Calculations on cubic intermetallic La7In (space group No. 225) with DFT (r2SCAN) yield a formation energy relative to the convex hull of 47 meV atom⁻¹, a cohesive energy per atom of 3.89 eV atom⁻¹, a DOS at the Fermi level of 1.20 per eV per atom, a γ_band of 22.64 mJ/(mol K²) and a crystal density of 6.61 g/cm³.